DFT results

| compound | symmetry | system | theory | remark | result |
|---|---|---|---|---|---|
| quadruple perovskite Cu3CdFe4O12 | - | - | r2SCAN | - | paramagnetic Curie–Weiss temperature -296 K |
| Sr2Ni2GeN | Immm | - | r2SCAN | - | zz component of the N electric-field-gradient tensor in its principal axis system 0.25 ×10²¹ V/m²; N-site field-gradient asymmetry parameter 0.01; magnitude of the N quadrupole coupling constant 0.123 MHz; highest ν_NQR(N) 0.093 MHz |
| CoMn2O4 | #1 | - | r2SCAN+U shifted to the HSE06 gap | - | theoretical absorption threshold measured from the band-gap energy 0.05 eV; direct optical absorption onset E_onset at 10 μm⁻¹ 3.26 eV; α_direct at λ = 589 nm 1.9 per μm; ideal solar cell efficiency for a 0.5 μm thick absorber with direct absorption only 18.4 % |
| C18H15Cl6NO5 | #1 | - | r2SCAN+rVV10 | - | mean atoms-in-molecules (AIM) basin volume for C 8.7 Å^3; mean atoms-in-molecules (AIM) basin volume for H 5.4 Å^3; mean atoms-in-molecules (AIM) basin volume for O 15.9 Å^3; mean atoms-in-molecules (AIM) basin volume for N 12.8 Å^3; mean atoms-in-molecules (AIM) basin volume for Cl 29.1 Å^3 |
| Sc6Mg2CS | #225 | - | r2SCAN | - | absorptive part of the interband relative permittivity at 0.5 eV 33; absorptive part of the interband relative permittivity at 0.75 eV 24; absorptive part of the interband relative permittivity at 1 eV 18; absorptive part of the interband relative permittivity at 1.25 eV 16; absorptive part of the interband relative permittivity at 1.5 eV 13; absorptive part of the interband relative permittivity at 2 eV 20 |
| Ti2MoGa3 | #65 | - | r2SCAN | - | magnetic moment per atom 0.0 μB per atom |
| C18H19NO2 | P-1 | - | r2SCAN+rVV10 | - | VB1–VB2 splitting 0.09 eV |
| CaRuO4 | #13 | - | r2SCAN | - | maximum magnetic moment on an individual atom 0.78 μ_B; magnetisation μ0M 0.00 T; magnetic energy difference ΔE = E_other − EFM (lowest-energy other order) -41 meV per magnetic atom |
| Ca2Ga2O5 | #46 | +2% biaxial strain in the (001) plane, other dimensions held | evGW0@r2SCAN | - | theoretical band-gap energy 4.1 eV |
| Y5Ni2Se2 | #64 | - | r2SCAN | - | Y-4d N(EF) per eV per Y atom 0.90; Ni-3d N(EF) per eV per Ni atom 0.26; Se-4p N(EF) per eV per Se atom 0.071 |
| BaV4O8 | #12 | - | r2SCAN+U and HSE06 | has imaginary modes | optical dielectric constant 4.28; refractive index n 2.07; birefringence 0.633; sub-bandgap reflectance 0.121; electronic part of the polarisability (αel) 23.6 Å³ per formula unit; frequency of the highest polar LO mode 746 1/cm |
| P41212 Ti5Si4(001) on I4/mmm Ba2ZrS4(001) | - | - | r2SCAN+rVV10 | - | minimum distance across the interface d_min 2.30 Å; potential step due to the interface dipole 0.673 eV |